First-principles data

r2SCAN+rVV10 with HSE06 band edges run on Zn4CdTe4Se (Imm2), zinc-site aluminum (Al(Zn)), site 4d at 0 0.4 0.03, in the growth that favours it most finished: formation energy (charge +1, Fermi level at VBM) = -0.77 eV, formation energy (charge 0, Fermi level at VBM) = 1.25 eV, formation energy (charge -1, Fermi level at VBM) = 3.55 eV
r2SCAN+rVV10 with HSE06 band edges run on orthorhombic SiS2, silicon-site titanium (Ti(Si)), in the growth that favours it most finished: formation energy (charge 0, Fermi level at VBM) = 0.89 eV, formation energy (charge -1, Fermi level at VBM) = 3.82 eV
r2SCAN with HSE06 band edges run on AlCuGeS4 (I-4), sulfur-site nitrogen (N(S)), in the growth that favours it most finished: formation energy (charge +1, Fermi level at VBM) = 3.37 eV, formation energy (charge 0, Fermi level at VBM) = 2.37 eV, formation energy (charge -1, Fermi level at VBM) = 3.54 eV
r2SCAN with HSE06 band edges run on Zn2SiO4-III (Pnma), interstitial H, in the growth that favours it most finished: formation energy (charge +1, Fermi level at VBM) = -1.95 eV, formation energy (charge -1, Fermi level at VBM) = 6.72 eV
r2SCAN with HSE06 band edges run on Ag2PSe3 (P212121), selenium-site sulfur (S(Se)), site 4a at 0.24 0.2 0.79, in the growth that favours it most (remark: further charges may be stable) finished: formation energy (charge 0, Fermi level at VBM) = 0.05 eV, formation energy (charge -1, Fermi level at VBM) = 1.87 eV, formation energy (charge -2, Fermi level at VBM) = 3.56 eV
r2SCAN+rVV10 with HSE06 band edges run on Bi2CaBa2 (Cmc21), interstitial barium (Ba(i)), in the growth that favours it most (remark: further charges may be stable) finished: formation energy (charge +2, Fermi level at VBM) = -1.02 eV, formation energy (charge +1, Fermi level at VBM) = 0.14 eV
r2SCAN+rVV10 with HSE06 band edges run on SnAg2Te2S (Cmc21), sulfur on the tellurium site (S(Te)), in the growth that favours it most finished: formation energy (charge 0, Fermi level at VBM) = 0.17 eV, formation energy (charge -1, Fermi level at VBM) = 0.96 eV, formation energy (charge -2, Fermi level at VBM) = 1.55 eV
r2SCAN+rVV10 with HSE06 band edges run on Cu2MoSe4 (P-42m), Se vacancy, in the growth that favours it most finished: formation energy (charge +1, Fermi level at VBM) = 2.55 eV, formation energy (charge 0, Fermi level at VBM) = 2.77 eV, formation energy (charge -1, Fermi level at VBM) = 4.40 eV